LaMg2Pd (space group Cmcm) / r2SCAN meta-GGA / rms vibrational amplitude of lanthanum along a single axis at T = 298 K 0.106 Å / rms vibrational amplitude of magnesium along a single axis at T = 298 K 0.107 Å / rms vibrational amplitude of palladium along a single axis at T = 298 K 0.107 Å
hexagonal Ba3Mn2ZrO9 (space group P6_3/mmc), at T = 300 K / r2SCAN+U / wavenumber below which vibrational modes carry 50% of the heat current 60 cm⁻¹ / wavenumber below which vibrational modes carry 90% of the heat current 242 cm⁻¹